Simulation summary

Task: estimate the r2SCAN result for RaSrN4 (C2, #5).
Answer: resistivity–mean free path product along the worst axis 318 ×10⁻¹⁶ Ω m²

Task: estimate the rigid-ion Morse (force field) result for Sn3SiO8 (P-4m2) (at 2.5 GPa).
Answer: lowest zone-centre optic mode frequency (negative when imaginary) -202.7 cm⁻¹

Task: estimate the a dielectric-dependent hybrid with spin–orbit coupling result for the β-Al0.25In0.5Ga1.25O3–β-Ga2O3 heterointerface, strained to β-Ga2O3 (010).
Answer: conduction-band offset (β-Ga2O3 minus β-Al0.25In0.5Ga1.25O3) 0.306 eV, calculated Eg(β-Al0.25In0.5Ga1.25O3) 4.582 eV and calculated Eg(β-Ga2O3) 5.041 eV

Task: estimate the r2SCAN+U result for Na3CoO3 (P-1, #2).
Answer: formation energy -1.50 eV per atom